Calculated properties

Compound  Space group  Theory  Result
YPt₂B  P6₂22  r²SCAN  conventional cell volume 195.4 Å³; number of formula units Z 3
Pb3ZnS4  P4/mmm  PBEsol  volume of the conventional unit cell (Z = 1) 189.6 Å³; volume per atom 23.70 Å³
Y₄AlSiNO₈  P2₁/c  HSE06  unit-cell volume (60 atoms) 805.8 Å³; volume per atom 13.43 Å³
CaNiSi₃  Cmmm  r²SCAN  unit cell volume (20 atoms) 333.4 Å³
InGa₃S₄  P3m1  PBE+D3(BJ)  unit cell volume 181.7 Å³; number of formula units Z 1
stannite Cu₂ZnGeS₄  I4̄2m  r2SCANh  volume of the conventional unit cell (Z = 2) 296.3 Å³; volume per atom 18.52 Å³
Cu3AlAs2  P3m1  r2SCAN+rVV10  conventional cell volume 401.5 Å³; number of atoms in the cell 24; volume per atom 16.73 Å³
Cu₂IrBr₆  R3̄  r2SCAN+D3(BJ)  unit-cell volume (hexagonal axes) 644.7 Å³; number of formula units Z 3
TiTaBi₂  C2/m  r2SCAN+rVV10  cell volume (Z = 40) 3597 Å³
MoTeBr  F4̄3m  PBE  unit-cell volume 1236 Å³; number of atoms in the cell 48
Pb₃In₂O₅Se  P4/mmm  HSE06  unit cell volume 189.5 Å³; number of formula units Z 1
Ti₃Co₃Al₂  R32  MACE-MPA-0 (machine-learned potential)  volume of the conventional unit cell (hexagonal axes) 329.8 Å³; number of formula units Z 3
Mg₂Zn₃S₂Te₃  Imm2  r²SCAN  conventional cell volume 525.9 Å³; number of formula units Z 2
MoPtAl₆  P4/nmm  r²SCAN  unit cell volume 309.6 Å³; number of atoms in the cell 16; volume per atom 19.35 Å³
InAl₇Te₁₆O₄₄  P1  r2SCANh  unit-cell volume 993.5 Å³; number of formula units Z 1; volume per atom 14.61 Å³
Ta₂Co₂AlAs  Ama2  PBEsol  unit-cell volume (Z = 8) 729.2 Å³; volume per atom 15.19 Å³